| Compound | Space group | System | Method | δ(Ir) relative to metallic Ir [mm/s] |
|---|---|---|---|---|
| IrRb2BrCl5 | I4mm, tetragonal | Ir-193 Moessbauer spectrometry | r2SCAN+rVV10 | -1.13 |
| IrY2B6 | Pbam, orthorhombic | Ir-193 Moessbauer spectrometry | DFT (r2SCAN) | -0.10 |